DFT results

Sr2BN2Cl in Pnma, holes; HSE06 + spin-orbit coupling; S (600 K, doping 1e+18 cm⁻³): 757 μV/K; S (600 K, doping 1e+19 cm⁻³): 559 μV/K; S (600 K, doping 1e+20 cm⁻³): 361 μV/K; S (600 K, doping 1e+21 cm⁻³): 166 μV/K
Al0.125Ga0.875As0.4375Sb0.5625/InxAl1−xAs (x = 0.4375) on AlAs0.5Sb0.5(001); HSE06 + spin-orbit coupling; conduction band step from the first layer to the second layer: -0.0241 eV; valence band step from the second layer to the first layer: 0.654 eV; theoretical band gap of the first layer: 0.840 eV; theoretical band gap of the second layer: 1.47 eV
PtCs2C2 in P-3m1, #164, Al_C defect, at the defect's most favorable μ limit; r2SCAN with HSE06 band edges; formation energy with the Fermi level at midgap: 4.53 eV
NbTe4 in P4/mcc, #124; r2SCAN+DMFT at 600 K with a fixed double counting, paramagnetic; charge gap of the paramagnetic DMFT solution: 0.0 eV; DMFT mass enhancement: 1.05; Sommerfeld constant per formula unit calculated within DMFT: 2.9 mJ/(mol K²); DMFT instantaneous local magnetic moment: 1.717 μ_B; local magnetic moment at long times in dynamical mean-field theory: 0.06 μ_B; vs experimental value: band gap = 0 eV (metallic, no gap)
KZnGa3P4 in R3m; DFT-r2SCAN; theoretical smallest valence-to-conduction band separation at the same k-point: 1.07 eV
Rb2Ba2NpO6 in C2/m; DFT-HSE06; theoretical smallest valence-to-conduction band separation at the same k-point: 4.14 eV
PuMg2Rb3Cl9 in P-3m1, #164; r2SCAN+U; unsigned on-site spin magnetic moment (Pu, w/ SOC): 5.29 μ_B; total spin magnetic moment with spin-orbit coupling: 5.87 μB per formula unit
Ti3Zr3Ge2As in P-62m, #189, (0001) in-plane biaxial strain of -1%; PET-MAD-S 1.6 (machine-learned potential) (remark: without LO-TO splitting); ω_max(Γ): 289 cm⁻¹
amorphous Al68Mg32 oxide; r2SCAN+rVV10 (remark: a learned potential made the glass); Cahill-Pohl minimum thermal conductivity at 300 K: 1.4 W/mK; high-temperature k_min from the Cahill model: 1.9 W/mK; v_L: 7.83 km s⁻¹; transverse sound velocity: 4.33 km s⁻¹
Ti6CuAl5 in Cmmm; TM; N(E) within ~0.4 eV of E_F: 0.911 states/eV per atom
SrGeO3 in P-1, As on Ge's site, site 2i at 0.24 0.2 0.86; r2SCAN with HSE06 band edges; (-1/+1) transition level above the valence band: 3.58 eV; (-1/+1) transition level below the conduction band: 1.67 eV
Ga3RhCo2Zr3 in P-62m, #189; DFT-r2SCAN; Zr 4d partial density of states at the Fermi level per eV per Zr atom: 0.61; Co 3d partial density of states at the Fermi level per eV per Co atom: 0.57; Rh 4d partial density of states at the Fermi level per eV per Rh atom: 0.66; Ga 4s partial density of states at the Fermi level per eV per Ga atom: 0.020; Ga 4p partial density of states at the Fermi level per eV per Ga atom: 0.46
RuSc3B7 in Cmcm, #63; DFT-r2SCAN; lightness in the CIE L*a*b* color space: 72; a*: 0.00; b*: 0.00; CIE 1976 a,b chroma: 1
Ca2AsPO7 in Cm; DFT-HSE06; theoretical smallest valence-to-conduction band separation at the same k-point: 6.45 eV; theoretical energy gap including spin-orbit interaction: 6.22 eV
AgMo in Pmma, #51; DFT-HSE06; N(E) within ~0.2 eV of E_F: 0.577 states/eV per atom; average electron speed at the Fermi level: 5.579 10⁵ m/s
FeSiO3 in P21/c; r2SCAN+U; E_f: -2.48 eV atom⁻¹; vs experimental value: formation enthalpy = -286 kcal/mol (clinoferrosilite)